DFT results

Calculations on hawleyite (CdS) (at 1 GPa) with LDA yield a calculated bandgap of 0.9 eV. Experimentally, CdS (sphalerite, F-43m) at ambient pressure has a band gap of 2.42 eV (298 K).

Calculations on Cs2LiAgPo2 (Pmma, orthorhombic) with HSE06 yield a calculated bandgap of 1.4 eV.